With r2SCAN+rVV10, we obtain for Ni3AgAs3 (P2/m) a volume of the conventional unit cell (Z = 10) of 1030 Å³ and a volume per atom of 14.71 Å³.

Calculations on 2H-SiC with DFT-LDA yield a volume of the conventional unit cell of 41.06 Å³, a number of formula units Z of 2 and a volume per atom of 10.27 Å³.